r2SCAN meta-GGA gives NdNaO2 (#141) an E_f of -2.89 eV/atom.